Crystal	Symmetry	Method	Remark	Total magnetic moment per formula unit [μB]
OsZn4	No. 164	PBEsol	-	0.00
mu-Mo6Co7	-	r2SCAN	-	11.49
molybdenum triselenide (MoSe3)	No. 4	r²SCAN+rVV10	-	0.00
ZnSiSb2	I-42d	r²SCAN+rVV10	-	0.00
Pd9GaSn2	I4mm	r2SCAN	-	0.00
Rb2LaLuO4	No. 164	r²SCAN+rVV10	-	0.00
Fe3Ag5CoNi	No. 6	TM	another spin order may be lower	10.98
Mo2CoB2	No. 127	r2SCAN	-	1.26